First-principles data

Formula; Symmetry; Functional; Result
CrS; I4/m; HSE06+D3; calculated band gap 1.32 eV
Y2PdAl; Fm-3m; DFT-r2SCAN; E_f -0.61 eV per atom